crystal & symmetry & method & conventional cell volume [Å³] & number of atoms in the cell & volume per atom [Å³] \\
\hline
platinum disulfide (PtS2) & P-3m1 & DFT (LDA) & 49.22 & 3 & 16.41 \\